[r²SCAN] In3Li2 (space group No. 139): net moment = 0.00 μB/formula unit
[LDA] TiZrCl6 (space group No. 225) (remark: not the ground state): magnetic moment per formula unit = 1.53 μB
[r²SCAN] Co3Zr4Ge (space group No. 6): total magnetization = 0.59 μB per formula unit
[r²SCAN] Ni2CoTi (space group No. 63): total spin moment per formula unit = 0.99 μB
[r²SCAN] Be5CO5 (space group No. 31): total spin moment = 0.00 μB per formula unit
[r²SCAN] Hg4Mg3Ca (space group No. 229): magnetic moment = 0.00 μB per formula unit
[r²SCAN] SnFe2CrC (space group No. 12): net magnetic moment = 0.00 μB/formula unit
[PBE+U] Cr3CoLi2O8 (space group No. 2) (remark: another spin order may be lower): total magnetization = 7.0 μB per formula unit
[r²SCAN] Ca4Li4Si2S5 (space group No. 164): total spin moment = 0.00 μB per formula unit
[r²SCAN] PtLiH2 (space group No. 123): total magnetic moment = 0.00 μB per formula unit
[r²SCAN] In4IrBa (space group No. 51): total spin moment = 0.00 μB per formula unit
[HSE] BiInO3 (space group Pna21): net magnetic moment = 0.00 μB per formula unit
[r2SCAN+U] Au2RuMoO6 (space group P3) (remark: the magnetic order is undecided): total spin moment = 0.74 μB per formula unit
[r²SCAN] CoTaTi (space group No. 70): net moment per formula unit = 0.30 μB
[r²SCAN] Ti2SiO6 (space group No. 132): total spin moment = 0.00 μB per formula unit
[r²SCAN] TaZr3Se8 (space group No. 166) (remark: the magnetic order is undecided): total magnetization = 0.00 μB per formula unit